Within r2SCAN+DMFT at 600 K with a fixed double counting, rhombohedral Ti3Ir3Al2 in R3m, No. 160 is found to have a magnetic-ion contribution to the states at the poorer edge of the DMFT gap (0 if there is no gap or a wide band sets it) of 0.00 %.
Within r2SCAN+DMFT at 600 K, monoclinic Ti5TaN6 in C2/m, No. 12 is found to have a magnetic-ion contribution to the states at the poorer edge of the DMFT gap (0 if there is no gap or a wide band sets it) of 0.00 %.
CoRhBi3 in Cmmm (double counting: fixed, kelvin: 600) was studied in PBEsol+DMFT at 600 K with a fixed double counting, where its magnetic-ion contribution to the states at the poorer edge of the DMFT gap (0 if there is no gap or a wide band sets it) equals 0.00 %.
Within r2SCAN+DMFT at 600 K with a fixed double counting, rhombohedral Ta4Nb2MnFe6H3 in R32, No. 155 (double counting: fixed, bands: r2scan, kelvin: 600) is found to have a magnetic-ion contribution to the states at the poorer edge of the DMFT gap (0 if there is no gap or a wide band sets it) of 0.00 %.
orthorhombic VPd2 in Immm, No. 71 (double counting: fixed, bands: r2scan, kelvin: 600) was studied in r2SCAN+DMFT at 600 K with a fixed double counting, where its magnetic-ion contribution to the states at the poorer edge of the DMFT gap (0 if there is no gap or a wide band sets it) equals 0.00 %.
Within r2SCAN+DMFT at 600 K with a fixed double counting, tetragonal LiMn4Ir2Pt4Cu in P4/mmm, No. 123 (double counting: fixed, kelvin: 600) is found to have a magnetic-ion contribution to the states at the poorer edge of the DMFT gap (0 if there is no gap or a wide band sets it) of 0.00 %.
Within r2SCAN+DMFT at 600 K with a fixed double counting, LaFeSi2 in Cmcm (double counting: fixed, bands: r2scan, kelvin: 600) is found to have a magnetic-ion contribution to the states at the poorer edge of the DMFT gap (0 if there is no gap or a wide band sets it) of 0.00 %.
trigonal Ti2FeCo2Sb3 in P3m1, No. 156 (double counting: fixed, kelvin: 600) was studied in r2SCAN+DMFT at 600 K with a fixed double counting, where its magnetic-ion contribution to the states at the poorer edge of the DMFT gap (0 if there is no gap or a wide band sets it) equals 0.00 %.
rhombohedral CsMo6Te7 in R-3, No. 148 was studied in r2SCAN+DMFT at 600 K with a fixed double counting, where its magnetic-ion contribution to the states at the poorer edge of the DMFT gap (0 if there is no gap or a wide band sets it) equals 0.00 %.
monoclinic AcThFe4Ge4 in C2/m, No. 12 (double counting: fixed, bands: r2scan, kelvin: 600) was studied in r2SCAN+DMFT at 600 K with a fixed double counting, where its magnetic-ion contribution to the states at the poorer edge of the DMFT gap (0 if there is no gap or a wide band sets it) equals 0.00 %.
hexagonal MnNiGa in P63/mmc, No. 194 was studied in PBEsol+DMFT at 600 K with a fixed double counting, where its magnetic-ion contribution to the states at the poorer edge of the DMFT gap (0 if there is no gap or a wide band sets it) equals 0.00 %.
rhombohedral TaNb2C2 in R-3m, No. 166 was studied in PBEsol+DMFT at 600 K with a fixed double counting, where its magnetic-ion contribution to the states at the poorer edge of the DMFT gap (0 if there is no gap or a wide band sets it) equals 0.00 %.
hexagonal V3GeC2 in P63/mmc, No. 194 (double counting: fixed, bands: r2scan, kelvin: 600) was studied in r2SCAN+DMFT at 600 K with a fixed double counting, where its magnetic-ion contribution to the states at the poorer edge of the DMFT gap (0 if there is no gap or a wide band sets it) equals 0.00 %.
Within PBEsol+DMFT at 600 K with a fixed double counting, hexagonal Sc2MnCo3 in P63/mmc, No. 194 (double counting: fixed, bands: pbesol, kelvin: 600) is found to have a magnetic-ion contribution to the states at the poorer edge of the DMFT gap (0 if there is no gap or a wide band sets it) of 0.00 %.
monoclinic MnFeSi2 in P21, No. 4 was studied in r2SCAN+DMFT at 600 K with a fixed double counting, where its magnetic-ion contribution to the states at the poorer edge of the DMFT gap (0 if there is no gap or a wide band sets it) equals 0.00 %.
Within r2SCAN+DMFT at 600 K with a fixed double counting, FeSi-type MnSi (double counting: fixed, bands: r2scan, kelvin: 600) is found to have a magnetic-ion contribution to the states at the poorer edge of the DMFT gap (0 if there is no gap or a wide band sets it) of 0.00 %.
trigonal TiTaN in P3m1, No. 156 (double counting: fixed, bands: pbesol, kelvin: 600) was studied in PBEsol+DMFT at 600 K with a fixed double counting, where its magnetic-ion contribution to the states at the poorer edge of the DMFT gap (0 if there is no gap or a wide band sets it) equals 0.00 %.
rhombohedral Co9Ge in R32, No. 155 (double counting: fixed, bands: r2scan, kelvin: 600) was studied in r2SCAN+DMFT at 600 K with a fixed double counting, where its magnetic-ion contribution to the states at the poorer edge of the DMFT gap (0 if there is no gap or a wide band sets it) equals 0.00 %.
Within r2SCAN+DMFT at 600 K, orthorhombic ZnCr5N4 in Cmcm, No. 63 (double counting: following, bands: r2scan, kelvin: 600) is found to have a magnetic-ion contribution to the states at the poorer edge of the DMFT gap (0 if there is no gap or a wide band sets it) of 0.00 %.
cubic Mg3Fe20B6 in Fm-3m, No. 225 was studied in r2SCAN+DMFT at 600 K with a fixed double counting, where its magnetic-ion contribution to the states at the poorer edge of the DMFT gap (0 if there is no gap or a wide band sets it) equals 0.00 % and its average long-lived magnetic moment of the Fe atoms from DMFT equals 1.10 μ_B.
hexagonal FeNi3 in P63/mmc, No. 194 (double counting: fixed, bands: r2scan, kelvin: 600) was studied in r2SCAN+DMFT at 600 K with a fixed double counting, where its magnetic-ion contribution to the states at the poorer edge of the DMFT gap (0 if there is no gap or a wide band sets it) equals 0.00 % and its average long-lived magnetic moment of the Fe atoms from DMFT equals 2.46 μ_B.
orthorhombic Ti4Cr2Ge5 in Ibam, No. 72 (double counting: fixed, bands: pbesol, kelvin: 600) was studied in PBEsol+DMFT at 600 K with a fixed double counting, where its magnetic-ion contribution to the states at the poorer edge of the DMFT gap (0 if there is no gap or a wide band sets it) equals 0.00 %.